Computed values

[DFT (r2SCAN)] Ba₂PuO₂(PO₄)₂ in C2/m: volume = 15.6 Å³/atom
[DFT (r2SCAN)] Ti₂NiPdGe₂ in Pm: mean Bader basin volume (Ti) = 10.5 Å³, mean Bader basin volume (Ni) = 15.5 Å³, mean Bader basin volume (Pd) = 20.6 Å³, mean Bader basin volume (Ge) = 19.6 Å³
[DFT (r2SCAN)] MgIr₂/AlN(101̄0) stack: interface energy = 2.12 J/m²
[hybrid DFT (HSE06)] ZnCd₄Se₂Te₃ in Cm, lattice parameters set to ZnHg₄Se₂Te₃ values: calculated band gap = 1.20 eV